Task: estimate the r2SCAN+rVV10 result for the (0001) surface plane of Mo2SeS3 [P-6m2, hexagonal] (top layer Se, then Mo and, on the other side, top layer S, then Mo, S, S, Mo, S and S).
Answer: surface energy γ̄ (mean of top and bottom surfaces) 0.20 J m-2, E_cleav 25.2 meV Å⁻² and average isotropic surface stress (positive = tensile) 0.0 N/m

Q: What does r2SCAN+U give for the (100) surface plane of CsMn2V2O7Cl [Pma2, orthorhombic] (top layer half a layer of Mn2Cl, then O)?
A: The surface energy γ̄ (mean of top and bottom surfaces) is 0.78 J m-2 and the average isotropic surface stress (positive = tensile) is -0.1 N/m.